DFT results

Compound, Symmetry, Case, Method, Result
ZnIn2GeN4, I-42m, -, GGA-PBEsol, lowest Γ-point phonon frequency excluding acoustic modes (imaginary reported as negative) 136.6 1/cm; mean phonon thermal conductivity κph at a temperature of 300 K 39.93 W/(m K); lattice thermal conductivity κ⊥ (normal to c) at 300 K 39.95 W/(m K); average lattice thermal conductivity of the isotopically pure crystal at 300 K 41.38 W/(m K)
ScSe (scandium monoselenide), "P-6m2, #187", -, r²SCAN, C13 48.91 GPa; C33 211.6 GPa; C44 68.60 GPa; Poisson's ratio (Voigt–Reuss–Hill average) 0.228; longitudinal wave speed cL in a polycrystal 5.744 km/s; vt (polycrystal) 3.409 km/s
ErOsB2, "Pnma, #62", -, r²SCAN, second-order elastic constant C44 180 GPa; second-order elastic constant C55 158 GPa; second-order elastic constant C66 107 GPa
LaNdCu2O2Te2, "P4mm, #99", -, r²SCAN, formation energy per atom -2.0 eV atom⁻¹
cubic rubidium tetrahydridoborate, "F-43m, #216", -, RPBE, aggregate shear modulus 5.48 GPa; tensile modulus (isotropic) 13.7 GPa; Poisson's ratio (polycrystalline average) 0.245; C11 17.5 GPa; C12 4.7 GPa; C13 4.7 GPa
YInTe3, "Ama2, #40", -, r2SCAN+rVV10, "monolayer ionization potential 5.71 eV; monolayer electron affinity χ 4.48 eV; layer thickness d (between outermost atomic centres) 8.69 Å; bulk layer spacing d 11.79 Å; d_min (interlayer, atom to atom) 3.89 Å"
YRh4Ga3, "R-3m, #166", -, r²SCAN, CIE L* 77; CIE 1976 a* coordinate -1; CIELAB b* 6; chroma C* 6
SrPtSb, "P-6m2, #187", -, r2SCAN+rVV10, Sr RMS displacement per axis at 298 K 0.109 Å; Pt RMS displacement per axis at 298 K 0.100 Å; Sb RMS displacement per axis at 298 K 0.102 Å
BaMg3Ni, Pm-3m, -, r²SCAN, total magnetic moment per atom 0.1 Bohr magnetons per atom
CaIn4Bi2, "P2_1/c, #14", -, r2SCAN+rVV10, PDOS(EF) of calcium 3d orbitals per eV per atom of Ca 0.21; PDOS(EF) of indium 5s orbitals per eV per atom of In 0.11; PDOS(EF) of indium 5p orbitals per eV per atom of In 0.25; PDOS(EF) of bismuth 6s orbitals per eV per atom of Bi 0.025; PDOS(EF) of bismuth 6p orbitals per eV per atom of Bi 0.29
CrSnO4, "P2_1/c, #14", "(001) surface plane, top layer O, then O and CrSn", r²SCAN, calculated surface gap 0.12 eV
Zr2Nb4In3C3, "C2/c, #15", -, r²SCAN, PDOS(EF) of zirconium 4d orbitals per eV per atom of Zr 0.41; PDOS(EF) of niobium 4d orbitals per eV per atom of Nb 0.61; PDOS(EF) of indium 5s orbitals per eV per atom of In 0.010; PDOS(EF) of indium 5p orbitals per eV per atom of In 0.15; PDOS(EF) of carbon 2p orbitals per eV per atom of C 0.059
Li2AgCuS2, "Ibam, #72", -, r²SCAN, Cu-site Vzz -9.20 ×10²¹ V/m²; electric field gradient asymmetry η at the copper nucleus 0.12; magnitude of CQ(Cu) 48.9 MHz; highest Cu NQR frequency 24.5 MHz; S-site Vzz -2.54 ×10²¹ V/m²; electric field gradient asymmetry η at the sulfur nucleus 0.85
MgZr3C2, "P6_3/mmc, #194", -, r²SCAN, B0 114 GPa
CaMg2ZnF8, "Cmmm, #65", -, r²SCAN, second-order elastic constant C11 198 GPa; second-order elastic constant C12 20.8 GPa; second-order elastic constant C13 86.6 GPa; second-order elastic constant C22 191 GPa; second-order elastic constant C23 49.0 GPa; second-order elastic constant C33 178 GPa
natrochalcite-type RbCu2H3Se2O10, -, -, r²SCAN, V/N 12 Å^3/atom